DFT results

We ran PBEsol+DMFT on FeBe3 in P4/mmm (-1.6% uniaxial strain along [110]) (remark: not the ground state) and found that its γ is 21.856 mJ/(mol K²).

We ran r²SCAN on AuLa6Pd in I4/mmm, tetragonal and found that its E_hull is 82 meV/atom, its cohesive energy is 4.27 eV atom⁻¹, its electronic DOS g(EF) is 1.15 per eV per atom, its unenhanced Sommerfeld coefficient γ is 21.68 mJ/(mol K²), its D_calc is 7.79 g/cm^3 and its energy of formation including the spin-orbit interaction is -0.381 eV atom⁻¹.

When In5As4Sb in I-4m2 is calculated with GGA-PBEsol, the lowest zone-center optical phonon frequency (negative if imaginary) is 37.41 1/cm, the directionally averaged linear coefficient of thermal expansion (CTE) at room temperature is 4.182 ×10⁻⁶ K⁻¹, the Grüneisen constant γ at room temperature is 0.489, the heat capacity Cp at room temperature is 239.2 J/(mol K) and the S(298.15 K) is 410.9 J/(mol K).

We ran r²SCAN on Bi2OS2 in Cmc21 and found that its heat capacity at 50 K and constant volume is 42.5 J/(mol K), its heat capacity at 100 K and constant volume is 76.5 J/(mol K), its heat capacity at 200 K and constant volume is 105.5 J/(mol K), its heat capacity at 298 K and constant volume is 115.0 J/(mol K), its heat capacity at 600 K and constant volume is 122.0 J/(mol K) and its heat capacity at 1000 K and constant volume is 124.0 J/(mol K).

We ran r2SCAN, harmonic, at constant volume on Si2Zr in Cmcm, orthorhombic and found that its harmonic vibrational heat capacity at 298 K calculated with r2SCAN is 65.4 J/(mol K). In experiments on it, the heat capacity is 67.8 J/(mol K) (298 K).

When FSe2 in P1, triclinic is calculated with r2SCAN+rVV10, the heat capacity at 50 K and constant volume is 27.3 J/(mol K), the heat capacity at 100 K and constant volume is 46.5 J/(mol K), the heat capacity at 200 K and constant volume is 63.0 J/(mol K), the heat capacity at 298 K and constant volume is 68.7 J/(mol K), the heat capacity at 600 K and constant volume is 73.2 J/(mol K) and the heat capacity at 1000 K and constant volume is 74.1 J/(mol K).

When Ni9PtV2 in P4/mmm, tetragonal is calculated with r²SCAN, the E_hull is 49 meV/atom, the cohesive energy is 4.89 eV atom⁻¹, the electronic DOS g(EF) is 0.49 per eV per atom, the unenhanced Sommerfeld coefficient γ is 13.7 mJ/(mol K²), the D_calc is 10.23 g/cm^3 and the energy of formation including the spin-orbit interaction is -0.151 eV atom⁻¹.

We ran r²SCAN on F9GaLi2Rb3 in P-3m1, trigonal and found that its E_hull is 44 meV/atom, its cohesive energy is 3.93 eV atom⁻¹, its electronic DOS g(EF) is 0.23 per eV per atom, its unenhanced Sommerfeld coefficient γ is 8.1 mJ/(mol K²) and its D_calc is 4.18 g/cm^3.

When Ni2FeGe in P4/mmm is calculated with r²SCAN, the E_hull is 62 meV/atom, the cohesive energy is 4.60 eV atom⁻¹, the electronic DOS g(EF) is 0.34 per eV per atom, the unenhanced Sommerfeld coefficient γ is 3.24 mJ/(mol K²) and the D_calc is 8.84 g/cm^3.

When AuFeRh in Cmcm, orthorhombic is calculated with r²SCAN, the E_hull is 107 meV/atom, the cohesive energy is 4.56 eV atom⁻¹, the electronic DOS g(EF) is 0.46 per eV per atom, the unenhanced Sommerfeld coefficient γ is 3.24 mJ/(mol K²), the D_calc is 13.34 g/cm^3 and the energy of formation including the spin-orbit interaction is -0.064 eV atom⁻¹.

When LaAmO4 in R-3m is calculated with r²SCAN, the E_hull is 0.0 meV/atom, the cohesive energy is 6.07 eV atom⁻¹, the electronic DOS g(EF) is 0.35 per eV per atom, the unenhanced Sommerfeld coefficient γ is 5.04 mJ/(mol K²), the D_calc is 8.88 g/cm^3 and the energy of formation including the spin-orbit interaction is -3.226 eV atom⁻¹.

When Mo2P in I4/mcm, tetragonal is calculated with PBEsol+DMFT, the γ is 5.976 mJ/(mol K²).

We ran PBEsol+DMFT on HfPRh in Pnma, orthorhombic and found that its γ is 0.477 mJ/(mol K²).

We ran PBEsol+DMFT on CoPt in P4/mmm, tetragonal (keeping the RuPt lattice) and found that its γ is 69.56 mJ/(mol K²).

We ran r2SCAN, harmonic on AsHoSe in Pnma, orthorhombic and found that its upper-to-lower edge frequency ratio of the lowest phonon band gap (r2SCAN, 1 if no gap) is 1, its zero-point energy (ZPE) calculated with r2SCAN is 25.3 meV/atom and its r2SCAN vibrational entropy at 298 K is 111.9 J/(mol K).

When Cl2CuOPt in C2/c, monoclinic (keeping the PdPtOCl2 lattice) is calculated with PBEsol+DMFT, the γ is 18.525 mJ/(mol K²).